| Crystal | Symmetry | Functional | Stiffness matrix element C11 [GPa] | Stiffness matrix element C12 [GPa] | Stiffness matrix element C13 [GPa] | Stiffness matrix element C22 [GPa] | Stiffness matrix element C23 [GPa] | Stiffness matrix element C33 [GPa] |
|---|---|---|---|---|---|---|---|---|
| triclinic C30H30Er2N2O16 | P-1 | r2SCAN+rVV10 | 49.8 | 22.2 | 26.7 | 59.5 | 12.6 | 25.7 |